PdMn4V5 [P4/mmm, tetragonal] / DFT (r2SCAN) / compression modulus 100 GPa
Chevrel-phase Mo6LuSe8 / DFT (r2SCAN) / compression modulus 82 GPa
NiLaB3O7 [Cmme, orthorhombic] / DFT (r2SCAN) / compression modulus 208 GPa
Fe19Si12O48 [P-1, triclinic] / r2SCAN+U / compression modulus 134 GPa
AgPt3Ba2Ge4 [P-4m2, tetragonal] / DFT (r2SCAN) / compression modulus 93 GPa
Y5PbTe4 [Immm, orthorhombic] / r2SCAN+rVV10 / compression modulus 65 GPa
HfTiSi [P4/nmm] / hybrid DFT (HSE06) / compression modulus 148 GPa
Ru2NbSc [Fm-3m, cubic] / DFT (r2SCAN) / compression modulus 208 GPa
Sr2IrAu3Ga4 [P-4m2] / DFT (r2SCAN) / compression modulus 82 GPa
Y4CN [Imma] / DFT (r2SCAN) / compression modulus 79 GPa
Fe2Sr3O4Cl2 [I4/mmm, tetragonal] / r2SCAN+U / compression modulus 75 GPa
InSbSe2 [R-3m, rhombohedral] / r2SCAN+rVV10 / compression modulus 45 GPa